Formula; Symmetry; Functional; Result
Li2(BF4)F; #2; r²SCAN; "cell volume 166.6 Å³; number of formula units Z 2; volume per atom 10.41 Å³"
TiWMn; I4mm; r²SCAN; cell volume (Z = 2) 84.29 Å³
LiLuScTaO6; #7; r²SCAN; "cell volume (20 atoms) 243.4 Å³; volume per atom 12.17 Å³"
LaFePdSi2; #119; r²SCAN; "cell volume 178.2 Å³; number of atoms in the cell 10"
NiFeN; #123; r²SCAN; "cell volume 29.22 Å³; number of atoms in the cell 3; volume per atom 9.740 Å³"
CoAs2Te2O10; #2; r2SCAN+U; cell volume (15 atoms) 168.3 Å³
ilmenite-type ZnTiO3; R-3; optB86b-vdW; "cell volume (hexagonal axes, 30 atoms) 312.0 Å³; volume per atom 10.40 Å³"
IrBiTe; #29; PET-MAD-S 1.6 (machine-learned potential); "cell volume 284.5 Å³; number of formula units Z 4"
TiWNi2Zn2; #164; AM05; "cell volume (Z = 1) 76.56 Å³; volume per atom 12.76 Å³"
In8Ga2Bi; C2/m; r²SCAN; "cell volume 568.5 Å³; number of atoms in the cell 22"
InB4As5; #160; rev-vdW-DF2; "cell volume (hexagonal axes) 494.9 Å³; number of formula units Z 3; volume per atom 16.50 Å³"
Zn5S2Se2Te; Imm2; r²SCAN; cell volume (20 atoms) 449.9 Å³
Pt2Al; #225; LDA; cell volume (12 atoms) 186.4 Å³
FeCo2Ni; I4/mmm; EAM (force field); "cell volume 89.54 Å³; number of atoms in the cell 8; volume per atom 11.19 Å³"
Mg2PtPd3; #65; PBEsol; "cell volume 182.2 Å³; number of atoms in the cell 12"
TaHfC2; #123; WC; "cell volume 46.38 Å³; number of formula units Z 1"
Nb2V2MnC3; #194; PBE; cell volume (16 atoms) 191.4 Å³
La3Hg2; #139; HSEsol; cell volume (Z = 2) 300.8 Å³
Cs2AgNbSe4; #70; PBE; cell volume (Z = 8) 2375 Å³
hafnium monosilicide; #194; LDA; "cell volume 90.82 Å³; number of formula units Z 2; volume per atom 22.70 Å³"
ordered Mo0.25W0.75Se1.75Te0.25; #156; HSE06+D3(BJ); cell volume (12 atoms) 232.7 Å³
Sc3CoC4; #71; PBE; "cell volume 177.9 Å³; number of formula units Z 2"
BeCd4Zn3S8; #6; LDA; "cell volume (16 atoms) 326.0 Å³; volume per atom 20.37 Å³"
In3P2Sb; #44; MACE-MPA-0 (machine-learned potential); "cell volume 351.1 Å³; number of atoms in the cell 12"